With r2SCAN meta-GGA, we obtain for UAg₂Si₂ (P4/nmm) a unit cell volume (10 atoms) of 191.4 Å³. Calculations on Ti₂TaVGe₂ (P4̄m2) with DFT (PBEsol) yield a unit-cell volume (6 atoms) of 93.78 Å³. With EAM (force field), we obtain for Zr₂CoAl₈ (P4/mmm) (remark: doubtful: it relaxed to a cell whose proportions differ from the given one's by over 8%) a volume of the conventional unit cell of 199.2 Å³, a number of atoms in the cell of 11 and a volume per atom of 18.11 Å³. Calculations on Ba4Ta25O40 (P2/m) with r2SCAN meta-GGA yield a conventional cell volume of 893.5 Å³, a number of atoms in the cell of 69 and a volume per atom of 12.95 Å³. Calculations on PbCdI₄ (R3̄m) with PBE+rVV10L yield a unit cell volume (hexagonal axes) of 716.6 Å³ and a number of atoms in the cell of 18. With r2SCAN meta-GGA, we obtain for YMnPdSi2 (I-4m2) a unit-cell volume (Z = 2) of 160.3 Å³. Calculations on NaCdP (F4̄3m) with DFT-LDA yield a volume of the conventional unit cell of 243.4 Å³ and a number of formula units Z of 4. With r2SCAN meta-GGA, we obtain for Ca₄ClF₇ (Pm) a cell volume V (Z = 1) of 183.6 Å³.